tetragonal Y2BiO2 (I4/mmm) / HSE06 / unit cell volume: 201.3 Å³ / number of atoms in the cell: 10